Calculated properties

HSE06+D3(BJ) predicts that Au3 F2 S1 (Immm) (+1.6% uniaxial strain along [100]) has a lowest zone-center optical phonon frequency (negative if imaginary) of -97.87 cm^-1. DFT (r2SCAN) predicts that SiO2 (silicon dioxide) (P21/c) has a lowest zone-center optical phonon frequency (negative if imaginary) of 35.35 cm^-1. DFT (r2SCAN) predicts that Be5 Mg1 S2 Te4 (P3m1) has a lowest zone-center optical phonon frequency (negative if imaginary) of 32.48 cm^-1. PET-OMat-S (machine-learned potential) predicts that Mo1 Ti3 (Amm2) has a lowest zone-center optical phonon frequency (negative if imaginary) of 92.93 cm^-1. HISS predicts that Al1 Co1 Rh1 Zr1 (F-43m) (remark: not the ground state) has a lowest zone-center optical phonon frequency (negative if imaginary) of 179.4 cm^-1. DFT (PBEsol) gives La4Ti3O12 (R-3) (+0.75% biaxial strain in the (0001) plane) a lowest zone-center optical phonon frequency (negative if imaginary) of 85.16 cm^-1, a direction-averaged optical dielectric constant of 6.098, a directionally averaged long-wavelength refractive index of 2.469 and a refractive index difference n_e − n_o of -0.172. DFT (PBEsol) predicts that Cu4 P10 Sn1 (R3m) has a lowest zone-center optical phonon frequency (negative if imaginary) of 60.24 cm^-1, an average lattice thermal conductivity at room temperature of 2.403 W/(m·K), a phonon thermal conductivity perpendicular to the c-axis at room temperature of 2.119 W/(m·K), a c-axis lattice thermal conductivity at room temperature of 2.972 W/(m·K) and an isotropic average of the lattice thermal conductivity tensor at room temperature in the absence of isotopic disorder of 2.420 W/(m·K). DFT (PBEsol) predicts that Ga2 Mg1 P4 Si1 (I-42m) (on the lattice of MgGa2SiAs4) has a lowest zone-center optical phonon frequency (negative if imaginary) of 107.0 cm^-1. MACE-MPA-0 (machine-learned potential) gives Ga1 Pt1 Zr1 (P63/mmc) a lowest zone-center optical phonon frequency (negative if imaginary) of -56.78 cm^-1. hybrid DFT (HSE06) predicts that La2Fe2Al2C (C2/m) has a lowest zone-center optical phonon frequency (negative if imaginary) of 110.9 cm^-1. DFT (PBEsol) predicts that Sn2 Y1 (I41/amd) has a lowest zone-center optical phonon frequency (negative if imaginary) of 23.91 cm^-1. rVV10 predicts that Hf1 S2 Se4 Zr2 (P3m1) (at 3 GPa) has a lowest zone-center optical phonon frequency (negative if imaginary) of 28.89 cm^-1. hybrid DFT (HSE06) predicts that MgCuO2 (Cmme) (-1.5% uniaxial strain along [010]) has a lowest zone-center optical phonon frequency (negative if imaginary) of -77.50 cm^-1. DFT (PBEsol) gives Mg2 P2 Sr1 (P-3m1) (+2.4% uniaxial strain along [0001]) a lowest zone-center optical phonon frequency (negative if imaginary) of 121.6 cm^-1, an average lattice thermal conductivity at room temperature of 5.946 W/(m·K), a phonon thermal conductivity perpendicular to the c-axis at room temperature of 6.430 W/(m·K), a c-axis lattice thermal conductivity at room temperature of 4.979 W/(m·K) and an isotropic average of the lattice thermal conductivity tensor at room temperature in the absence of isotopic disorder of 6.023 W/(m·K). PET-MAD-S 1.6 (machine-learned potential) gives Bi2 Ni1 Pd8 Pt1 (C2/m) (at 3 GPa) a lowest zone-center optical phonon frequency (negative if imaginary) of 67.21 cm^-1. MACE-MPA-0 (machine-learned potential) gives Nb4PdAg (Cmmm) a lowest zone-center optical phonon frequency (negative if imaginary) of 73.05 cm^-1. HSE12 gives Co1 Ir1 Mg1 Zr1 (F-43m) a lowest zone-center optical phonon frequency (negative if imaginary) of 191.9 cm^-1. DFT (r2SCAN) predicts that zinc blende cadmium selenide (-3% biaxial strain in the (110) plane) has a lowest zone-center optical phonon frequency (negative if imaginary) of 168.3 cm^-1. DFT (PBEsol) predicts that Br2 F4 Rb2 S1 (I4/mmm) has a lowest zone-center optical phonon frequency (negative if imaginary) of 15.37 cm^-1, a direction-averaged optical dielectric constant of 4.023 and a directionally averaged long-wavelength refractive index of 2.006. r2SCAN+D3(BJ) gives FeS (ferrous sulfide) (P4/nmm) a lowest zone-center optical phonon frequency (negative if imaginary) of 262.3 cm^-1. r2SCAN+D3(BJ) gives S3 Se1 Te2 Zr3 (Cm) (+1.5% biaxial strain in the (001) plane) a lowest zone-center optical phonon frequency (negative if imaginary) of 44.35 cm^-1. DFT (PBEsol) gives Al2 Ca3 Te6 (R3) a lowest zone-center optical phonon frequency (negative if imaginary) of 37.92 cm^-1. PET-MAD-S 1.6+D3(BJ) (machine-learned potential) predicts that Li2 Mg1 N2 Zn1 (R3m) has a lowest zone-center optical phonon frequency (negative if imaginary) of 212.3 cm^-1. hybrid DFT (HSE06) predicts that Bi2 Cu2 Zr1 (P-3m1) has a lowest zone-center optical phonon frequency (negative if imaginary) of 59.00 cm^-1.